Calculations on Al6Ca4O12S in I-43m (temperature: 300, mass of: Ca, mass: 87.6) with Boltzmann equation in r2SCAN, with Ca's mass set to 87.6 yield a r²SCAN BTE mode-averaged phonon linewidth normalized by frequency at 300 K with mass substitution on one element of 1.87 %.